{"formula": "platinum ditelluride (PtTe2)", "sg": "Cmcm, no. 63", "xc": "r2SCAN+rVV10", "elastic constant (C11) [GPa]": 181, "elastic constant (C12) [GPa]": 58.5, "elastic constant (C13) [GPa]": 26.3, "elastic constant (C22) [GPa]": 77.3, "elastic constant (C23) [GPa]": 26.0, "elastic constant (C33) [GPa]": 179}
{"formula": "CaFe4(PO4)4", "sg": "P1, no. 1", "xc": "r2SCAN+U", "elastic constant (C45) [GPa]": -6.3, "elastic constant (C46) [GPa]": -1.0, "elastic constant (C56) [GPa]": -3.2}
{"formula": "Ag2InAsSe4", "sg": "P1", "xc": "r2SCAN+rVV10", "elastic constant (C45) [GPa]": -3.3, "elastic constant (C46) [GPa]": 0.1, "elastic constant (C56) [GPa]": 0.2}
{"formula": "Ba2Cu2US5", "sg": "C2/m, no. 12", "xc": "r²SCAN", "elastic constant (C44) [GPa]": 29.3, "elastic constant (C55) [GPa]": 33.7, "elastic constant (C66) [GPa]": 38.2, "elastic constant (C15) [GPa]": -1.3, "elastic constant (C25) [GPa]": -0.1, "elastic constant (C35) [GPa]": -10.3}
{"formula": "SrCa2Al4", "sg": "Immm", "xc": "r²SCAN", "elastic constant (C44) [GPa]": 44.7, "elastic constant (C55) [GPa]": 27.2, "elastic constant (C66) [GPa]": 39.6}
{"formula": "LaNiRu2Ga4", "sg": "R-3m", "xc": "r²SCAN", "elastic constant (C11) [GPa]": 227, "elastic constant (C12) [GPa]": 104, "elastic constant (C13) [GPa]": 76.0, "elastic constant (C33) [GPa]": 162, "elastic constant (C44) [GPa]": 57.2, "elastic constant (C14) [GPa]": -24.6}
{"formula": "Sr2IrPdIn4", "sg": "Amm2, no. 38", "xc": "r²SCAN", "elastic constant (C44) [GPa]": 26.7, "elastic constant (C55) [GPa]": 28.2, "elastic constant (C66) [GPa]": 53.1}
{"formula": "SrFeCr2O8", "sg": "C2/m, no. 12", "xc": "r2SCAN+U", "elastic constant (C11) [GPa]": 122, "elastic constant (C12) [GPa]": 57.8, "elastic constant (C13) [GPa]": 56.5, "elastic constant (C22) [GPa]": 111, "elastic constant (C23) [GPa]": 49.3, "elastic constant (C33) [GPa]": 83.1}